We ran DFT (r2SCAN) on CuB3SeS3 [C2/m] and found that its magnetic moment is 0.00 μB per formula unit. We ran r2SCAN+rVV10 on ZrLi2P2 [P-3m1] and found that its magnetic moment is 0.00 μB per formula unit. We ran HSE06+D3 on Cd4ZnSe5 [R3m] and found that its magnetic moment is 0.00 μB per formula unit. When pyrite-type SnO2 is calculated with DFT (r2SCAN), the magnetic moment is 0.00 μB per formula unit. We ran vdW-DF-cx on TaAl5 [P4/nmm] and found that its magnetic moment is 0.00 μB per formula unit. We ran DFT (r2SCAN) on U2PdRbS4 [Cmcm] and found that its magnetic moment is 5.00 μB per formula unit. When Au7V5 [C2/m] is calculated with DFT (r2SCAN) (remark: another spin order may be lower), the magnetic moment is 11.11 μB per formula unit. We ran r2SCAN+rVV10 on InRhSb2 [P1] and found that its magnetic moment is 0.00 μB per formula unit. When PtCu2Y2Ra3O10 [C2/m] is calculated with r2SCAN+U, the magnetic moment is 0.00 μB per formula unit. When Eu2O5C [Cmcm] is calculated with DFT (r2SCAN), the magnetic moment is 12.0 μB per formula unit. When CaLiF3 [R3c] is calculated with PBE0, the magnetic moment is 0.00 μB per formula unit. We ran DFT (r2SCAN) on MgSiP2 [P4_12_12] and found that its magnetic moment is 0.00 μB per formula unit. We ran DFT (r2SCAN) on Pt4K [R-3m] and found that its magnetic moment is 0.00 μB per formula unit. When ReMgSr2O6 [Fm-3m] is calculated with HSEsol (remark: another spin order may be lower), the magnetic moment is 1.0 μB per formula unit. We ran DFT (r2SCAN) on Cd2Li3CsSe4 [P-3m1] and found that its magnetic moment is 0.00 μB per formula unit. When VGe2O6 [C2/c] is calculated with HSE12s, the magnetic moment is 1.00 μB per formula unit. We ran DFT (r2SCAN) on Th2Ni17-type Co17Lu2 and found that its magnetic moment is 28.54 μB per formula unit. We ran DFT (r2SCAN) on Ga2RhV [P4/nmm] and found that its magnetic moment is 0.00 μB per formula unit. When CuFe4Hf [F-43m] is calculated with hybrid DFT (HSE06), the magnetic moment is 9.85 μB per formula unit. We ran r2SCAN+rVV10 on beta-InSe [P6_3/mmc] and found that its magnetic moment is 0.00 μB per formula unit. When Sc3PuB4O12 [C2] is calculated with DFT (r2SCAN), the magnetic moment is 5.0 μB per formula unit. When Al5Co6Ta [Cmmm] is calculated with DFT (PBEsol) (remark: other calculations of this phase find no net moment), the magnetic moment is 2.06 μB per formula unit. We ran hybrid DFT (HSE06) on MnCa2Br6 [R-3] (remark: another spin order may be lower) and found that its magnetic moment is 5.00 μB per formula unit. We ran r2SCAN+U on Ti3GeO8 [P-4m2] and found that its magnetic moment is 0.00 μB per formula unit. We ran DFT (r2SCAN) on IrNiGe2 [P2_1/m] and found that its magnetic moment is 0.00 μB per formula unit. We ran DFT (r2SCAN) on Mo16W3TaN10 [Imm2] and found that its magnetic moment is 0.00 μB per formula unit. When YCa2 [Cmcm] is calculated with DFT (r2SCAN), the magnetic moment is 0.00 μB per formula unit. We ran PBEsol+U on LaCrCl6 [Fm-3m] (remark: another spin order may be lower) and found that its magnetic moment is 3.00 μB per formula unit. We ran r2SCAN+U on Mn4ZnO5 [P6_3mc] and found that its magnetic moment is 0.00 μB per formula unit. When HfCaO [Cm] is calculated with DFT (r2SCAN), the magnetic moment is 0.00 μB per formula unit. We ran r2SCAN+rVV10 on La2I2Br [R-3m] and found that its magnetic moment is 0.00 μB per formula unit. When NiPdFe6 [P4/mmm] is calculated with DFT (r2SCAN) (remark: another spin order may be lower), the magnetic moment is 18.10 μB per formula unit.